r²SCAN gives Rb₂Cd₂F₄BrCl in I4mm a softest optical mode frequency at q = 0 (negative if unstable) of 58.33 1/cm, a relative permittivity ε_r (electronic contribution, averaged over directions) of 2.442, a n_avg (long-wavelength limit, mean over directions) of 1.562 and a birefringence (n_e − n_o) of 0.054.
HSE12s gives Ru3Ga in Fm-3m a softest optical mode frequency at q = 0 (negative if unstable) of 139.4 1/cm.
PET-OMAD-S (machine-learned potential) gives YZrF₆ (yttrium zirconium fluoride) in Fm-3m a softest optical mode frequency at q = 0 (negative if unstable) of 35.96 1/cm.
PBEsol predicts that Ba2Zn2SiIn in P-6m2 has a softest optical mode frequency at q = 0 (negative if unstable) of 47.34 1/cm.
PBEsol predicts that Ba₃BN₃ in P4/mmm has a softest optical mode frequency at q = 0 (negative if unstable) of -158.5 1/cm.
r²SCAN+D3(BJ) predicts that B₂BrI₅ in Pm (at 2 GPa) has a softest optical mode frequency at q = 0 (negative if unstable) of 38.83 1/cm.
r²SCAN predicts that Bi₂Te₂Se in Immm has a softest optical mode frequency at q = 0 (negative if unstable) of -52.68 1/cm.
PBEsol predicts that SrMgZn₂Si₂ (strontium magnesium zinc silicide) in P-3m1 has a softest optical mode frequency at q = 0 (negative if unstable) of 25.86 1/cm, a phonon-limited basal-plane resistivity at 300 K of 53.11 μΩ cm, a c-axis electron-phonon resistivity at 300 K of 91.19 μΩ cm, an e-ph coupling constant of 0.522 and a mean free path l_e of conduction electrons at 300 K of 5.334 nm.